LDA gives C11b NbSi2 (shear strain of +6.75% between the [100] and [001] directions) a density of states within about 0.2 eV of the Fermi level of 0.336 states/eV per atom, a mean Fermi velocity of 6.422 10⁵ m/s, an energy relative to the unstrained cell of 37.87 meV/atom and a shear stress of 12.66 GPa.

LDA gives Ca2CuO3 [Immm] a density of states within about 0.2 eV of the Fermi level of 0.116 states/eV per atom.

GGA-PBEsol predicts that VMnRuZn [F-43m] (remark: doubtful) has a density of states within about 0.2 eV of the Fermi level of 0.777 states/eV per atom, a mean Fermi velocity of 2.090 10⁵ m/s, a spin polarisation near the Fermi level of -81.89 %, a shear modulus (Hill average) of 76.89 GPa, a Young's modulus (Hill average) of 204.9 GPa and an elastic constant C11 of 260.5 GPa.

HSE06 gives Sr2CuO3 [Immm] (biaxially strained by -2% in the (010) plane) a density of states within about 0.2 eV of the Fermi level of 0.084 states/eV per atom, an energy relative to the unstrained cell of 7.397 meV/atom and a mean in-plane stress, positive in tension of -4.308 GPa.